DFT results

| Compound | Space group | Functional | Remark | Total spin moment per formula unit [μB] |
|---|---|---|---|---|
| Sb1 Tl2 | I4/mmm | r2SCAN | - | 0.00 |
| Cu2 In2 Mn1 O6 Zn1 | Pm | r²SCAN+U | - | 0.00 |
| As32 Be16 Ge8 Rh1 Sn7 | P2 | HSEsol | - | 0.00 |
| Cu1 Na1 Se2 Sn1 | P3m1 | HSE06 | - | 0.00 |
| Rb2LiMnCl6 | P-3m1 | r²SCAN+U+rVV10 | - | 4.0 |
| α-LuAlB4 | - | r2SCAN | - | 0.00 |
| F1 N1 O2 Th2 | R-3m | r2SCAN | - | 0.00 |
| ScNiF5 | Cmcm | r2SCAN | - | 0.00 |
| Ir1 Nd1 P1 | I41md | N12 | other calculations of this phase find no net moment | 3.24 |
| RbLaTiO4 | Pnma | r2SCAN | - | 0.00 |
| Al2 As1 Se6 Tl1 | P1 | r²SCAN+rVV10 | - | 0.00 |
| Cr5 P3 U1 | P21/m | r2SCAN | - | 0.00 |